TiIrAgAl$_{6}$ (P4mm) by PBEsol -> volume of the conventional unit cell 163.2 Å³, number of atoms in the cell 9
CdHg$_{2}$ZnTe$_{2}$S$_{2}$ (Cm) by Stillinger-Weber (force field) -> volume of the conventional unit cell 442.6 Å³, number of formula units Z 2, volume per atom 27.66 Å³
CoCu$_{3}$ (Pm$\bar{3}$m) by PBE -> volume of the conventional unit cell (Z = 1) 47.23 Å³
ScMg$_{5}$ (P$\bar{6}$2m) by r2SCAN -> volume of the conventional unit cell (Z = 1) 137.7 Å³, volume per atom 22.95 Å³